DFT results

| crystal | method | remark | result |
|---|---|---|---|
| rhombohedral Bi2Te2Se(0001)/rhombohedral Ge4As2Te7(0001) | r²SCAN+rVV10 with HSE06 band edges | - | valence offset (film less substrate) -0.823 eV |
| cubic ZnS(110)/cubic CuBr(110) | r²SCAN+rVV10 with HSE06 band edges | not checked against measurements | valence offset (film less substrate) -0.97 eV; conduction offset (film less substrate) 0.25 eV |
| Pm-3m KZnF3(100) on Pnma CaSnO3(010) | r²SCAN+rVV10 with HSE06 band edges | - | valence offset (film less substrate) -1.44 eV; conduction offset (film less substrate) 0.728 eV |
| cubic AlP(100)/orthorhombic SrBi2Ta2O9(100) | r²SCAN+rVV10 with HSE06 band edges | - | valence offset (film less substrate) 2.08 eV; conduction offset (film less substrate) 0.606 eV |
| monoclinic ZrS3(001)/rhombohedral InSe(0001) | r²SCAN+rVV10 with HSE06 band edges | - | valence offset (film less substrate) -0.825 eV; conduction offset (film less substrate) 0.0176 eV |
| tetragonal Si3Ge(112) [diamond structure (110)]/cubic ZnSe(110) | r²SCAN+rVV10 with dielectric-dependent hybrid r²SCAN band edges | not checked against measurements | valence offset (film less substrate) 1.32 eV; conduction offset (film less substrate) -0.62 eV |
| cubic AlAs(111)A/cubic GaP(111)B, coincidence cell 3 | HSE | not checked against measurements | valence offset (film less substrate) 0.11 eV; conduction offset (film less substrate) -0.13 eV |
| monoclinic ZrSe3(001)/orthorhombic Ca2Ga2O5(010) | r²SCAN+rVV10 with HSE06 band edges | - | valence offset (film less substrate) 1.00 eV; conduction offset (film less substrate) -2.06 eV |
| rhombohedral CdCN2(01-12)/hexagonal LaBr3(10-11) | r²SCAN+rVV10 with HSE06 band edges | - | valence offset (film less substrate) 1.18 eV; conduction offset (film less substrate) 0.37 eV |
| tetragonal CuInS2(101)/tetragonal AgAlS2(101), coincidence cell 2 | r²SCAN+rVV10 with HSE06 band edges | this method missed its lab check | valence offset (film less substrate) 0.83 eV; conduction offset (film less substrate) -1.18 eV |
| M-fergusonite PrNbO4(110)/rhombohedral LiRhO2(0001) | r²SCAN+rVV10 with HSE06 band edges | 4f levels left out | valence offset (film less substrate) -1.65 eV; conduction offset (film less substrate) 0.20 eV |
| P2/c NiWO4(120) on Pnna GeAsSe(001) | r²SCAN+rVV10 with HSE06 band edges | - | valence offset (film less substrate) -1.20 eV; conduction offset (film less substrate) 0.407 eV |
| trigonal HfSe2(0001)/tetragonal XeF2(101) | r²SCAN+rVV10 with HSE06 band edges | - | valence offset (film less substrate) 2.65 eV; conduction offset (film less substrate) -0.23 eV |
| P21/c ZrO2(11-1) on F-43m CdTe(100) | r²SCAN+rVV10 with HSE06 band edges | - | valence offset (film less substrate) -3.28 eV; conduction offset (film less substrate) 0.63 eV |
| I4mm BaSrTi2O6(100) [perovskite (110)] on Fm-3m PbTe(110) | r²SCAN+rVV10 with HSE06 band edges | - | valence offset (film less substrate) -2.77 eV; conduction offset (film less substrate) 0.152 eV |
| I-42d ZnSnSb2(100) on Fm-3m CaSe(100) | r²SCAN+rVV10 with HSE06 band edges | - | valence offset (film less substrate) 0.826 eV; conduction offset (film less substrate) -1.66 eV |
| rhombohedral KPrO2(0001)/rhombohedral InSe(0001) | r²SCAN+rVV10 with HSE06 band edges | 4f levels left out | valence offset (film less substrate) 0.82 eV; conduction offset (film less substrate) 4.72 eV |
| cubic AlAs(110)/tetragonal CuGaS2(101) | r²SCAN+rVV10 with HSE06 band edges | - | valence offset (film less substrate) 0.0599 eV; conduction offset (film less substrate) -0.144 eV |
| orthorhombic Li2PdO2(011)/4H SiC(10-10) | r²SCAN+rVV10 with HSE06 band edges | - | valence offset (film less substrate) -1.09 eV; conduction offset (film less substrate) -0.986 eV |
| rhombohedral Bi2Te2S(0001)/cubic GaP(110) | r²SCAN+rVV10 with HSE06 band edges | - | valence offset (film less substrate) 0.02 eV |
| orthorhombic PbCl2(100)/tetragonal BaTiO3(100) | r²SCAN+rVV10 with HSE06 band edges | - | valence offset (film less substrate) -0.107 eV; conduction offset (film less substrate) 0.867 eV |
| P42/mnm MgTa2O6(101) on R-3c AlF3(01-12) | r²SCAN+rVV10 with HSE06 band edges | - | valence offset (film less substrate) 3.49 eV; conduction offset (film less substrate) -2.81 eV |
| cubic SiC2N4(100)/tetragonal SnF4(001) | r²SCAN+rVV10 with HSE06 band edges | - | valence offset (film less substrate) 3.33 eV; conduction offset (film less substrate) 3.35 eV |
| cubic CaS(100)/tetragonal Ca4As2O(001) | r²SCAN+rVV10 with HSE06 band edges | - | valence offset (film less substrate) -1.74 eV; conduction offset (film less substrate) -0.203 eV |
| trigonal PtS2(0001)/hexagonal GaN(10-10) | r²SCAN+rVV10 with HSE06 band edges | - | valence offset (film less substrate) 1.65 eV; conduction offset (film less substrate) -0.35 eV |
| orthorhombic Sb2S3(101)/rhombohedral KLaS2(10-11) | r²SCAN+rVV10 with HSE06 band edges | - | valence offset (film less substrate) 0.82 eV; conduction offset (film less substrate) -0.84 eV |
| orthorhombic BaZnOS(010)/α-NaFeO2-type KBiS2(10-14) | r²SCAN+rVV10 with HSE06 band edges | - | valence offset (film less substrate) -0.54 eV |
| cubic GaSb(110)/bixbyite Gd2O3(110) | r²SCAN+rVV10 with HSE06 band edges | 4f levels left out | valence offset (film less substrate) 2.46 eV; conduction offset (film less substrate) -2.32 eV |
| I4/mmm Ba2ZnN2(110) on P3221 SiO2(10-10) | r²SCAN+rVV10 with HSE06 band edges | - | valence offset (film less substrate) 3.44 eV; conduction offset (film less substrate) -3.24 eV |
| rhombohedral RbLuO2(0001)/cubic GaAs(100) | r²SCAN+rVV10 with HSE06 band edges | - | valence offset (film less substrate) 0.334 eV; conduction offset (film less substrate) 4.20 eV |
| orthorhombic Ca3SiO(100)/tetragonal SnO2(110) | r²SCAN+rVV10 with HSE06 band edges | - | valence offset (film less substrate) 3.52 eV; conduction offset (film less substrate) 1.22 eV |
| rhombohedral IrF3(01-12)/cubic BeSe(110) | r²SCAN+rVV10 with HSE06 band edges | - | valence offset (film less substrate) -0.26 eV; conduction offset (film less substrate) -0.36 eV |